Calculated properties

When Ca2IrN2 (I4/mmm) is calculated with r2SCAN, the free-carrier plasma frequency is 1.95 eV, the rms electron group velocity at EF is 2.48 ×10⁵ m/s, the product of resistivity and mean free path is 33.1 ×10⁻¹⁶ Ω m², the minimum plasma frequency is 1.76 eV, the ħω_p (max) is 2.28 eV and the product of bulk resistivity and mean free path (ρ0λ) along the optimal axis is 27.8 ×10⁻¹⁶ Ω m².